Simulation summary

yttrium strontium titanium oxide Y2SrTiO6 (R32, #155) by PW91 -> unit cell volume (hexagonal axes) 454.2 Å³, number of formula units Z 3
O3-VNaO2 by r2SCAN+rVV10 -> unit cell volume (hexagonal axes) 122.3 Å³, number of formula units Z 3, volume per atom 10.19 Å³
Sc3BSb (Pm-3m, #221) by PBE -> unit cell volume 99.55 Å³, number of atoms in the cell 5
titanium niobium carbide Ti5NbC3 (P31m, #157) by HSE06 -> unit cell volume 118.4 Å³, number of atoms in the cell 9
magnesium zinc oxide MgZnO2 (R-3m, #166) by r2SCAN -> unit cell volume (hexagonal axes, 12 atoms) 113.9 Å³, volume per atom 9.490 Å³
Ga8B9N9Se8 (R-3m) by r2SCAN+rVV10 -> unit cell volume (hexagonal axes) 3362 Å³, number of atoms in the cell 204, volume per atom 16.48 Å³
Sn4SSe2Te (Pmmm, #47) by MACE-MPA-0 (machine-learned potential) -> unit cell volume 226.9 Å³, number of formula units Z 1, volume per atom 28.36 Å³
LuY4Co4Al3 (Pmc21) by r2SCAN -> unit cell volume (Z = 2) 465.1 Å³, volume per atom 19.38 Å³